First-principles data

NpP<sub>2</sub>S<sub>6</sub> (space group P4<sub>2</sub>/m, tetragonal) / r2SCAN+rVV10 / electron effective mass: 6.50 m0
Cd<sub>3</sub>Hg<sub>2</sub>Se<sub>4</sub>Te (space group Imm2, orthorhombic) / HSE06 / electron effective mass: 0.06 m0
KZnGaBr<sub>4</sub> (space group P2<sub>1</sub>/m, monoclinic) / r2SCAN+rVV10 / electron effective mass: 0.79 m0
KPuSe<sub>4</sub> (space group P4/nbm, tetragonal) / r2SCAN+rVV10 / electron effective mass: 6.00 m0
NaSmCl4 (space group P-1) / r2SCAN+rVV10 / electron effective mass: 1.80 m0
HgSe (space group P3<sub>2</sub>21, trigonal), +2.4% uniaxial strain along [1-100] / HSE06 (remark: doubtful: two programs disagree under PBEsol) / electron effective mass: 0.52 m0; vs experiment: unstrained HgSe (zinc blende, F-43m): electron mass 0.03 m_e
C<sub>10</sub>H<sub>16</sub>N<sub>2</sub>O<sub>2</sub> (space group P-1, triclinic), at 1 GPa / r2SCAN+D3(BJ) (remark: doubtful) / electron effective mass: 2.03 m0
Ag<sub>2</sub>InAsTe<sub>4</sub> (space group I-4, tetragonal) / r2SCAN / electron effective mass: 0.30 m0
K2CaI2Cl2 (space group I4/mmm) / r2SCAN+rVV10 / electron effective mass: 0.38 m0
CaLaAuSe<sub>3</sub> (space group Cmcm, orthorhombic) / r2SCAN+rVV10 / electron effective mass: 0.33 m0
K2ThRe2N6 (space group #12) / r2SCAN / electron effective mass: 0.81 m0
SrPb<sub>4</sub>Se<sub>5</sub> (space group Immm, orthorhombic) / r2SCAN (remark: doubtful) / electron effective mass: 0.36 m0